Ir₄LaSr (F4̄3m, cubic) | r2SCAN meta-GGA | plasma frequency 3.16 eV | RMS Fermi velocity 2.57 ×10⁵ m/s | ρ·λ 14.9 ×10⁻¹⁶ Ω m² | degree of transport spin polarisation 3 %
RbGdSeS (R3m) | r2SCAN+rVV10 | hull distance 4 meV/atom | atomisation energy per atom 4.79 eV atom⁻¹ | ρ 5.04 g/cm3
Bi2GeO5 (Cmc21) | r2SCAN meta-GGA | linear thermal expansion coefficient αa at 300 K 7.6 ppm/K | thermal expansion coefficient along the b axis at 300 K 11.6 ppm/K | αc(300 K) 11.4 ppm/K
Pt₄Sn₄Y₃ (Immm, orthorhombic) | r2SCAN meta-GGA | imaginary part of the interband dielectric function at 3 eV 13 | imaginary part of the interband dielectric function at 5 eV 8.6